Computed values

Ba2I6RbTl [No. 146] was studied in PET-OMAD-S+D3(BJ) (machine-learned potential) (remark: doubtful: it relaxed to a cell whose proportions differ from the given one's by over 8%), where its conventional cell volume (hexagonal axes, 30 atoms) equals 1410 Å³.
Within DFT-PBE, AlAsInP [No. 156] is found to have a conventional cell volume (4 atoms) of 99.74 Å³.
Within HSEsol, Fe2Ga3 [No. 164] is found to have a conventional cell volume (Z = 1) of 73.91 Å³.
Within r²SCAN+rVV10, HgZn3S2Te2 [R3m] is found to have a conventional cell volume (hexagonal axes) of 599.4 Å³ and a number of formula units Z of 3.
Within DFT-r2SCAN, Al2NOY6 [No. 225] is found to have a conventional cell volume of 852.8 Å³ and a number of formula units Z of 4.
Within PET-OMAD-S (machine-learned potential), GePt2Si [No. 11] is found to have a conventional cell volume of 124.2 Å³, a number of formula units Z of 2 and a volume per atom of 15.52 Å³.
Pd2Si [No. 225] was studied in PET-OMat-S (machine-learned potential), where its conventional cell volume (Z = 4) equals 187.8 Å³.
RbLa2CuTeS3 [Cmcm] was studied in DFT-r2SCAN, where its conventional cell volume (32 atoms) equals 936.3 Å³ and its volume per atom equals 29.26 Å³.
tavorite-type LiO5PTi was studied in DFT-r2SCAN, where its conventional cell volume equals 346.2 Å³, its number of formula units Z equals 4 and its volume per atom equals 10.82 Å³.
Within LAK, Ce3Al [P63/mmc] is found to have a conventional cell volume (Z = 2) of 242.6 Å³.
Within PBE+U, F5KMnPt [No. 74] is found to have a conventional cell volume (32 atoms) of 529.6 Å³.
Within DFT-PBEsol, YAsTe [Pnma] is found to have a conventional cell volume (Z = 4) of 289.5 Å³.
Bi4Nb5 [No. 87] was studied in DFT-r2SCAN, where its conventional cell volume equals 412.9 Å³ and its number of formula units Z equals 2.
Within SOGGA, Ir3W [No. 221] is found to have a conventional cell volume of 56.97 Å³ and a number of atoms in the cell of 4.
Within MACE-MPA-0 (machine-learned potential), AlGaInP3 [No. 44] is found to have a conventional cell volume (Z = 2) of 271.8 Å³.
Within PET-MAD-S 1.6 (machine-learned potential), Rh3AsP [I212121] is found to have a conventional cell volume of 293.8 Å³ and a number of formula units Z of 4.